We ran r²SCAN+rVV10 on the Fm$\bar{3}$m SrF$_{2}$(111)/graphene interface (remark: this method missed its lab check) and found that its zero-frequency relative permittivity of the film in the normal direction is 6.40.